Crystal, Symmetry, Case, Functional, Cleavage energy [J/m2]
VSn2Se6, P-31m, "sheet, 1 layer", r²SCAN+D3(BJ), 0.34